Crystal	Symmetry	System	Method	Remark	Result
rhombohedral Ir3NiLa2	R-3m	-	r²SCAN	-	lightness (L*) 79; CIELAB a* (+ red, − green) 4; CIE b* 4; C* (CIELAB color) 6
monoclinic BaSi7N10	Pc	V(Si) defect, site 2a at 0.42 0.03 0.34, in the growth that favours it most	r2SCAN with HSE06 band edges	further charges may be stable	E_f(q = -2, EF = E_VBM) 12.01 eV; E_f(q = -3, EF = E_VBM) 14.39 eV; E_f(q = -4, EF = E_VBM) 17.83 eV
tetragonal CuPd5Mn2	I4/mmm	-	r²SCAN	-	modulus of elasticity in shear 61 GPa; modulus of elasticity in tension 163 GPa
tetragonal Ag2La2O2SeS	P4mm	-	r²SCAN	signs depend on the cell's orientation	SHG tensor component d33 -2.00 pm/V; SHG tensor component d31 1.70 pm/V